Computed values

Task: estimate the r²SCAN result for Sc<sub>2</sub>NiZn<sub>16</sub> (R3m, rhombohedral).
Answer: total magnetic moment per atom 0.0 μB/atom

Q: What does GGA-PBEsol give for FePt<sub>2</sub>Ni (P4/mmm, tetragonal) (+1% axial strain along [100] at fixed cross-section) (remark: doubtful)?
A: The average band velocity magnitude at E<sub>F</sub> is 3.098 10⁵ m/s.

Task: estimate the r²SCAN result for MnAuSe<sub>2</sub> (R-3m, rhombohedral).
Answer: max. atomic-sphere spin moment m<sub>s</sub> 3.95 μB

Q: What does r²SCAN give for ordered Hg<sub>0.5</sub>Cd<sub>0.5</sub>Se<sub>0.5</sub>S<sub>0.5</sub> (02-21) (R3m, rhombohedral)?
A: The γ<sub>surf</sub> is 0.4 J/m².

Q: What does r²SCAN give for Zr<sub>4</sub>AuInC<sub>2</sub> (P-6m2, hexagonal)?
A: The unscreened Drude plasma frequency ħω_p is 3.49 eV, the minimum Drude plasma frequency over polarization directions is 1.61 eV, the energy of the lowest plasmon mode is 14.51 eV, the solar absorptance at zero transmittance is 48 %, the visible light transmittance of a 10 nm film is 32 % and the hyperbolic bandwidth is 0.00 eV.

Q: What does r2SCAN shifted to the HSE06 gap+SOC give for Sr<sub>4</sub>PbO<sub>5</sub> (I4, tetragonal)?
A: The refractive index at 589 nm (E ⊥ c) is 2.16 and the refractive index for 589 nm light polarised parallel to the c-axis is 2.21.

Q: What does r2SCAN with HSE06's shift give for amorphous Zn<sub>0.78</sub>Hf<sub>0.22</sub>O<sub>1.22</sub> (remark: a learned potential made the glass)?
A: The optical constant n at 633 nm is 2.031.

Task: estimate the r²SCAN result for Li<sub>3</sub>Cu<sub>4</sub>SnO<sub>8</sub> (C2/m, monoclinic).
Answer: plasma frequency ω<sub>p</sub> 2.08 eV, Fermi velocity v<sub>F</sub> (rms) 3.84 ×10⁵ m/s, ρ<sub>0</sub> × λ 46.3 ×10⁻¹⁶ Ω m², lowest free-carrier plasma energy 0.09 eV, Drude plasma energy (maximum over directions) 2.82 eV and ρ<sub>0λ</sub> along the best axis 22.5 ×10⁻¹⁶ Ω m²

Q: What does r²SCAN give for Sc<sub>2</sub>PtAl<sub>3</sub> (P6<sub>3</sub>/mmc, hexagonal)?
A: The Fermi-level DOS projected onto Sc 3d orbitals (per eV per Sc atom) is 1.20, the Fermi-level DOS projected onto Pt 5d orbitals (per eV per Pt atom) is 0.30 and the Fermi-level DOS projected onto Al 3p orbitals (per eV per Al atom) is 0.19.

Task: estimate the r2SCAN+rVV10 result for Sr<sub>2</sub>La<sub>4</sub>Bi<sub>3</sub>O<sub>2</sub> (I4/mmm, tetragonal) (remark: metallic, and in good metals electrons carry most of the heat).
Answer: Pugh ratio (K/G) 1.85, longitudinal sound velocity 3.74 km s⁻¹, shear-wave speed c<sub>s</sub> 2.09 km s⁻¹, average sound velocity 2.33 km s⁻¹, characteristic Debye temperature Θ 224 K and lower limit of lattice thermal conductivity 0.46 W/m-K

Q: What does r2SCAN+rVV10 give for C<sub>8</sub>H<sub>24</sub>F<sub>6</sub>N<sub>2</sub>Tc (R-3, rhombohedral)?
A: The magnetic moment at the Tc site is 1.73 μB and the magnetic moment at the F site is 0.07 μB.

Task: estimate the HSE06+SOC result for hole-type charge carriers in BaYAuTeSe<sub>2</sub> (Cmcm, orthorhombic).
Answer: peak thermoelectric power factor per relaxation time at 300 K 6.0 ×10¹⁰ W/(m K² s), peak thermoelectric power factor per relaxation time at 600 K 13 ×10¹⁰ W/(m K² s) and peak thermoelectric power factor per relaxation time at 900 K 20 ×10¹⁰ W/(m K² s)

Task: estimate the r2SCAN+rVV10 with HSE06 band edges result for trigonal PtSe<sub>2</sub>(0001) on an orthorhombic Sr<sub>3</sub>P<sub>4</sub>(010) substrate (remark: this method failed a lab check: a barrier's change between two metals on one substrate).
Answer: electron injection barrier 0.964 eV and hole injection barrier 0.537 eV

Task: estimate the r2SCAN with HSE06 band edges result for the O self-interstitial (O<sub>i</sub>) in CaFe2O4-type strontium scandate (optimal growth conditions for forming the defect) (remark: further charges may be stable).
Answer: charge-state 0 formation energy (E<sub>F</sub> at the VB maximum) 2.25 eV, charge-state -1 formation energy (E<sub>F</sub> at the VB maximum) 5.07 eV and charge-state -2 formation energy (E<sub>F</sub> at the VB maximum) 7.80 eV

Task: estimate the r²SCAN result for La<sub>4</sub>ON<sub>3</sub> (Cmmm, orthorhombic).
Answer: atomic volume 18 Å³/atom

Q: What does r2SCAN+U give for SrCrF<sub>6</sub> (100) (C2/m, monoclinic) (terminated by F over 2 F)?
A: The γ<sub>surf</sub> is 0.5 J/m².

Q: What does HSE give for K<sub>2</sub>SiH<sub>2</sub>F<sub>4</sub> (C2/m, monoclinic)?
A: The calculated minimum direct energy gap is 8.19 eV and the calculated electronic band gap E<sub>g</sub> with SOC included is 8.19 eV.

Task: estimate the r²SCAN result for BaRhH3 (C2221).
Answer: calculated minimum direct energy gap 1.00 eV

Q: What does r2SCAN+U+rVV10 give for CaAgCoCl5 (C2/c)?
A: The calculated minimum direct energy gap is 3.26 eV.

Task: estimate the r²SCAN result for Ca5SiO4(PO4)2 (P212121).
Answer: formation energy -3.2 eV per atom

Task: estimate the r²SCAN result for YMg<sub>4</sub>Cu (Cmmm, orthorhombic).
Answer: yttrium 4d occupation number per atom 2.5, DOS-weighted average of E − E<sub>F</sub> over occupied Y 4d states -1.62 eV, copper 3d occupation number per atom 9.8 and DOS-weighted average of E − E<sub>F</sub> over occupied Cu 3d states -3.26 eV

Q: What does r2SCAN+SOC give for Ba2SrGa2As4 (C2/m) (remark: The undoped crystal's own electrons and holes change the coefficient by 10 μV/K or more up to 10¹⁹ per cm³ at 300 K, up to 10²⁰ at 600 K and up to 10²⁰ at 900 K, and the second set's often at heavier doping and lower temperature too. Those values, of which some even have their sign reversed, hang on the gap, and on giving electrons and holes the same relaxation time. r2SCAN usually makes a gap too narrow. HSE06 gives these bands a gap of 0.44 eV)?
A: The Seebeck coefficient along the maximum-conductivity direction at zero doping and T = 300 K is -374 uV/K, the Seebeck coefficient along the maximum-conductivity direction at zero doping and T = 600 K is -239 uV/K, the Seebeck coefficient along the maximum-conductivity direction at zero doping and T = 900 K is -187 uV/K, the intrinsic Seebeck coefficient along the second most conductive axis at 300 K is 244 uV/K, the intrinsic Seebeck coefficient along the second most conductive axis at 600 K is 233 uV/K and the intrinsic Seebeck coefficient along the second most conductive axis at 900 K is 228 uV/K.

Task: estimate the r2SCAN+rVV10 result for P63/mmc Ti2AlC(0001) on P43212 ZnP2(001) (remark: this method failed a lab check: work of separation).
Answer: ideal work of separation 2.57 J/m²

Q: What does HSE give for SrGe<sub>2</sub>O<sub>5</sub> (Cmce, orthorhombic) (temperature: 300)?
A: The lattice thermal conductivity along the most conductive direction at 300 K from the Boltzmann transport equation with HSE06 is 3.51 W/m-K, the HSE06-BTE average κ<sub>lat</sub> at 300 K with no isotope scattering is 2.24 W/m-K, the 4ph share of the total scattering rate of heat-carrying phonons at 300 K (HSE06 phonon BTE) is 18.5 %, the cutoff MFP giving half of the total lattice thermal conductivity at 300 K by the BTE with the HSE06 hybrid functional is 3.1 nm, the aa component of the lattice thermal conductivity tensor at 300 K (phonon Boltzmann equation, DFT-HSE06) is 3.51 W/m-K and the HSE06-BTE κ<sub>l</sub> ∥ b at 300 K is 1.92 W/m-K.

Task: estimate the r²SCAN result for ThIrSi<sub>3</sub> (I4mm, tetragonal).
Answer: unscreened Drude plasma frequency ħω_p 3.80 eV, minimum Drude plasma frequency over polarization directions 2.85 eV, energy of the lowest plasmon mode 17.38 eV, solar absorptance at zero transmittance 48 %, visible light transmittance of a 10 nm film 20 % and hyperbolic bandwidth 0.00 eV

Q: What does r2SCAN+rVV10 shifted to the HSE06 gap give for C<sub>16</sub>H<sub>10</sub>AgClN<sub>2</sub>O<sub>4</sub> (Pc, monoclinic)?
A: The static index of refraction (electronic only) is 1.94, the optical permittivity ε<sub>opt</sub> is 3.78, the real refractive index (589 nm) is 2.05, the Δn(λ → ∞) is 0.289, the birefringence at 589 nm is 0.367 and the Abbe number V<sub>d</sub> is 9.4.

Task: estimate the r²SCAN result for F on O's site next to W on In's site in InGaZnO4 (P2/m) (an ordered alloy).
Answer: (+3/+2) CTL above the VBM 1.55 eV

Q: What does r2SCAN+rVV10 with HSE06 band edges give for Nb(110) on C(110) (diamond structure)?
A: The electron injection barrier is 4.18 eV.

Task: estimate the r²SCAN result for Ba<sub>6</sub>Sc<sub>2</sub>W<sub>3</sub>O<sub>18</sub> (R-3m, rhombohedral).
Answer: optical permittivity ε<sub>opt</sub> 4.53, ionic contribution to the dielectric constant 28.1, index of refraction 2.13, birefringence magnitude 0.064, sub-bandgap reflectance 0.130 and optical polarizability 52.6 Å³ per formula unit

Q: What does r²SCAN give for Ti4Mo5 (C2/m)?
A: The average net Bader charge per Ti atom is 1.08 e and the average net Bader charge per Mo atom is -0.87 e.

Task: estimate the r2SCAN+rVV10 result for Sr<sub>2</sub>CaPd<sub>3</sub>Bi<sub>4</sub> (P-4m2, tetragonal).
Answer: abs(C<sub>Q</sub>) for Ca 0.215 MHz and highest ν<sub>NQR</sub>(Ca) 0.046 MHz

Task: estimate the HSE result for AgPb<sub>2</sub>Br<sub>5</sub> (C2/c, monoclinic).
Answer: calculated bandgap 3.0 eV